When Y4Ta2In3C3 [C2/c] is calculated with r²SCAN, the average volume of yttrium atoms by Bader partitioning is 15.4 Å^3, the average volume of tantalum atoms by Bader partitioning is 16.9 Å^3, the average volume of indium atoms by Bader partitioning is 30.7 Å^3 and the average volume of carbon atoms by Bader partitioning is 16.1 Å^3.
When LaCo3Ni2 [P6/mmm] is calculated with r²SCAN, the average volume of lanthanum atoms by Bader partitioning is 19.1 Å^3, the average volume of cobalt atoms by Bader partitioning is 13.6 Å^3 and the average volume of nickel atoms by Bader partitioning is 12.9 Å^3.
When Y2CoRu3 [R-3m] is calculated with r²SCAN, the average volume of yttrium atoms by Bader partitioning is 14.3 Å^3, the average volume of cobalt atoms by Bader partitioning is 14.8 Å^3 and the average volume of ruthenium atoms by Bader partitioning is 19.8 Å^3.
When Au6Zn2In [C2/m] is calculated with r²SCAN, the average volume of gold atoms by Bader partitioning is 21.7 Å^3, the average volume of zinc atoms by Bader partitioning is 12.2 Å^3 and the average volume of indium atoms by Bader partitioning is 17.5 Å^3.
When Cs2RbSr2Br7 [I4/mmm] is calculated with r²SCAN+rVV10, the average volume of cesium atoms by Bader partitioning is 42.8 Å^3, the average volume of rubidium atoms by Bader partitioning is 35.3 Å^3, the average volume of strontium atoms by Bader partitioning is 18.3 Å^3 and the average volume of bromine atoms by Bader partitioning is 46.6 Å^3.
We ran r²SCAN+rVV10 on MgTc2O8 [P-3m1] and found that its average volume of magnesium atoms by Bader partitioning is 4.6 Å^3, its average volume of technetium atoms by Bader partitioning is 10.8 Å^3 and its average volume of oxygen atoms by Bader partitioning is 17.4 Å^3.
When Ba2CrN3 [Cmce] is calculated with r²SCAN, the average volume of barium atoms by Bader partitioning is 24.8 Å^3, the average volume of chromium atoms by Bader partitioning is 8.2 Å^3 and the average volume of nitrogen atoms by Bader partitioning is 16.7 Å^3.
We ran r²SCAN on Zr2Ti5Co2Ni [P4/mbm] and found that its average volume of zirconium atoms by Bader partitioning is 18.8 Å^3, its average volume of titanium atoms by Bader partitioning is 12.5 Å^3, its average volume of cobalt atoms by Bader partitioning is 20.0 Å^3 and its average volume of nickel atoms by Bader partitioning is 21.1 Å^3.
When Sr2Au3Al [Fmmm] is calculated with r²SCAN, the average volume of strontium atoms by Bader partitioning is 19.4 Å^3, the average volume of gold atoms by Bader partitioning is 33.6 Å^3 and the average volume of aluminum atoms by Bader partitioning is 14.7 Å^3.
We ran r²SCAN on Ba2ZrTiO6 [Fm-3m] and found that its average volume of barium atoms by Bader partitioning is 21.3 Å^3, its average volume of zirconium atoms by Bader partitioning is 9.9 Å^3, its average volume of titanium atoms by Bader partitioning is 6.9 Å^3 and its average volume of oxygen atoms by Bader partitioning is 13.0 Å^3.
We ran r²SCAN+rVV10 on C8H12ClNO2 [Cc] and found that its average volume of carbon atoms by Bader partitioning is 9.8 Å^3, its average volume of hydrogen atoms by Bader partitioning is 4.7 Å^3, its average volume of oxygen atoms by Bader partitioning is 19.4 Å^3, its average volume of nitrogen atoms by Bader partitioning is 14.4 Å^3 and its average volume of chlorine atoms by Bader partitioning is 35.5 Å^3.
We ran r²SCAN on Sc3AlO6 [R-3] and found that its average volume of scandium atoms by Bader partitioning is 8.5 Å^3, its average volume of aluminum atoms by Bader partitioning is 3.2 Å^3 and its average volume of oxygen atoms by Bader partitioning is 13.5 Å^3.
We ran r²SCAN on PuIr6Si4 [P-6m2] and found that its average volume of plutonium atoms by Bader partitioning is 18.1 Å^3, its average volume of iridium atoms by Bader partitioning is 18.1 Å^3 and its average volume of silicon atoms by Bader partitioning is 8.9 Å^3.
When Ti3As2 [Pnma] is calculated with r²SCAN, the average volume of titanium atoms by Bader partitioning is 11.8 Å^3 and the average volume of arsenic atoms by Bader partitioning is 23.7 Å^3.
When Hf2TaVGe2 [Immm] is calculated with r²SCAN, the average volume of hafnium atoms by Bader partitioning is 15.3 Å^3, the average volume of tantalum atoms by Bader partitioning is 17.4 Å^3, the average volume of vanadium atoms by Bader partitioning is 11.9 Å^3 and the average volume of germanium atoms by Bader partitioning is 21.8 Å^3.
We ran r²SCAN on Sc2TiZn [P4/mmm] and found that its average volume of scandium atoms by Bader partitioning is 13.7 Å^3, its average volume of titanium atoms by Bader partitioning is 26.9 Å^3 and its average volume of zinc atoms by Bader partitioning is 25.4 Å^3.
When TaNi2B2 [Cmc2_1] is calculated with r²SCAN, the average volume of tantalum atoms by Bader partitioning is 11.9 Å^3, the average volume of nickel atoms by Bader partitioning is 10.0 Å^3 and the average volume of boron atoms by Bader partitioning is 8.2 Å^3.
We ran r²SCAN on Pd6Ge2P [P-62m] and found that its average volume of palladium atoms by Bader partitioning is 15.5 Å^3, its average volume of germanium atoms by Bader partitioning is 13.3 Å^3 and its average volume of phosphorus atoms by Bader partitioning is 12.5 Å^3.
When MgPtSi [Pnma] is calculated with r²SCAN, the average volume of magnesium atoms by Bader partitioning is 5.7 Å^3, the average volume of platinum atoms by Bader partitioning is 27.5 Å^3 and the average volume of silicon atoms by Bader partitioning is 14.8 Å^3.
We ran r²SCAN+rVV10 on C16H11OCl [P1] and found that its average volume of carbon atoms by Bader partitioning is 10.2 Å^3, its average volume of hydrogen atoms by Bader partitioning is 6.4 Å^3, its average volume of oxygen atoms by Bader partitioning is 18.6 Å^3 and its average volume of chlorine atoms by Bader partitioning is 30.3 Å^3.
We ran r²SCAN+rVV10 on C12H16CuN4O4 [P2_1/c] and found that its average volume of nitrogen atoms by Bader partitioning is 12.2 Å^3, its average volume of hydrogen atoms by Bader partitioning is 6.3 Å^3, its average volume of copper atoms by Bader partitioning is 9.7 Å^3, its average volume of carbon atoms by Bader partitioning is 9.1 Å^3 and its average volume of oxygen atoms by Bader partitioning is 15.7 Å^3.
We ran r²SCAN+rVV10 on K2CdI4 [P21/m] and found that its average volume of potassium atoms by Bader partitioning is 23.5 Å^3, its average volume of cadmium atoms by Bader partitioning is 22.3 Å^3 and its average volume of iodine atoms by Bader partitioning is 55.9 Å^3.
When Tl4UO2(PO4)2 [P4_2/nmc] is calculated with r²SCAN, the average volume of thallium atoms by Bader partitioning is 29.0 Å^3, the average volume of uranium atoms by Bader partitioning is 14.8 Å^3, the average volume of phosphorus atoms by Bader partitioning is 2.9 Å^3 and the average volume of oxygen atoms by Bader partitioning is 16.1 Å^3.
We ran r²SCAN on Tl2Ca4O6(CO3) [Imm2] and found that its average volume of thallium atoms by Bader partitioning is 15.5 Å^3, its average volume of calcium atoms by Bader partitioning is 11.9 Å^3, its average volume of carbon atoms by Bader partitioning is 2.4 Å^3 and its average volume of oxygen atoms by Bader partitioning is 14.3 Å^3.
We ran r²SCAN on Sc3CuAg2 [P4/mmm] and found that its average volume of scandium atoms by Bader partitioning is 12.0 Å^3, its average volume of copper atoms by Bader partitioning is 23.4 Å^3 and its average volume of silver atoms by Bader partitioning is 27.1 Å^3.
When CsScCl3 [P6_3/mmc] is calculated with r²SCAN+rVV10, the average volume of cesium atoms by Bader partitioning is 36.4 Å^3, the average volume of scandium atoms by Bader partitioning is 11.1 Å^3 and the average volume of chlorine atoms by Bader partitioning is 30.4 Å^3.
We ran r²SCAN on ScFeGa5 [P4/mmm] and found that its average volume of scandium atoms by Bader partitioning is 11.2 Å^3, its average volume of iron atoms by Bader partitioning is 13.3 Å^3 and its average volume of gallium atoms by Bader partitioning is 17.8 Å^3.
When Zr3PdC [Cmcm] is calculated with r²SCAN, the average volume of zirconium atoms by Bader partitioning is 15.5 Å^3, the average volume of palladium atoms by Bader partitioning is 27.0 Å^3 and the average volume of carbon atoms by Bader partitioning is 15.1 Å^3.
When BiAuS2 [P1] is calculated with r²SCAN+rVV10, the average volume of bismuth atoms by Bader partitioning is 23.4 Å^3, the average volume of gold atoms by Bader partitioning is 24.9 Å^3 and the average volume of sulfur atoms by Bader partitioning is 25.3 Å^3.
When Li2AgSbBr6 [R3] is calculated with r²SCAN+rVV10, the average volume of lithium atoms by Bader partitioning is 3.9 Å^3, the average volume of silver atoms by Bader partitioning is 20.4 Å^3, the average volume of antimony atoms by Bader partitioning is 20.7 Å^3 and the average volume of bromine atoms by Bader partitioning is 35.6 Å^3.
We ran r²SCAN+rVV10 on C4H10DyN3O12 [P-1] and found that its average volume of dysprosium atoms by Bader partitioning is 12.9 Å^3, its average volume of carbon atoms by Bader partitioning is 6.4 Å^3, its average volume of oxygen atoms by Bader partitioning is 15.6 Å^3, its average volume of nitrogen atoms by Bader partitioning is 7.3 Å^3 and its average volume of hydrogen atoms by Bader partitioning is 3.3 Å^3.
When Cu4Au [Immm] is calculated with r²SCAN, the average volume of copper atoms by Bader partitioning is 11.5 Å^3 and the average volume of gold atoms by Bader partitioning is 17.8 Å^3.